{"formula": "La2Y2Ge2N", "sg": "I4/mmm", "xc": "DFT-r2SCAN", "electric field gradient (EFG) V_zz at lanthanum nuclei [×10²¹ V/m²]": -4.66, "lanthanum electric field gradient (EFG) asymmetry parameter": 0.00, "La quadrupolar coupling constant C_Q (absolute value) [MHz]": 23.2, "frequency of the uppermost La NQR line [MHz]": 4.97, "electric field gradient (EFG) V_zz at yttrium nuclei [×10²¹ V/m²]": -19.6, "yttrium electric field gradient (EFG) asymmetry parameter": 0.13}
{"formula": "CuNiBaAs2", "sg": "#119", "xc": "DFT-r2SCAN", "resistivity × MFP, worst axis [×10⁻¹⁶ Ω m²]": 31.4}
{"formula": "NiAs-type zirconium monotelluride", "xc": "DFT-HSE06", "formation energy [eV per atom]": -1.01}
{"formula": "BaSr6Au3", "sg": "P21/m", "xc": "DFT-r2SCAN", "5p orbital population per Ba atom (occupied states)": 6.0, "mean energy of the filled barium 5p states measured from the Fermi level [eV]": -14.88, "5d orbital population per Au atom (occupied states)": 9.9, "mean energy of the filled gold 5d states measured from the Fermi level [eV]": -4.80}
{"formula": "Rh4SiP", "sg": "#166", "xc": "optB88-vdW", "computed E_g [eV]": 0.00}
{"formula": "BiTb2O2", "sg": "#139", "xc": "DFT-r2SCAN", "orbital-resolved DOS at E_F for Tb 5d (eV⁻¹ per Tb atom)": 0.053, "orbital-resolved DOS at E_F for Bi 6s (eV⁻¹ per Bi atom)": 0.014, "orbital-resolved DOS at E_F for Bi 6p (eV⁻¹ per Bi atom)": 0.42, "orbital-resolved DOS at E_F for O 2p (eV⁻¹ per O atom)": 0.011}
{"formula": "Ni14FeMn", "sg": "#123", "xc": "DFT-r2SCAN", "resistivity × MFP, worst axis [×10⁻¹⁶ Ω m²]": 8.50, "spin polarization of the current [%]": 71}
{"formula": "Cd4SeF6", "sg": "#166", "xc": "DFT-r2SCAN", "formation energy [eV per atom]": -2.15}
{"formula": "CrVSi4", "sg": "#12", "xc": "DFT-r2SCAN", "Bader partial charge averaged over V sites [e]": 0.85, "Bader partial charge averaged over Cr sites [e]": 0.40, "Bader partial charge averaged over Si sites [e]": -0.31}
{"formula": "RuNdAsO", "sg": "#129", "xc": "DFT-r2SCAN", "DOS at E_F [per eV per atom]": 0.22}
{"formula": "AgAuI6", "sg": "P-1", "xc": "r2SCAN+rVV10", "mean atomic volume [A^3/atom]": 40.4}
{"formula": "W2SrBaO8", "sg": "#119", "xc": "DFT-HSE06", "ion-clamped dielectric constant": 2.83, "refractive index (RI)": 1.68, "birefringence Δn": 0.087, "below-gap reflectance": 0.065, "α_el [Å³ per formula unit]": 19.7}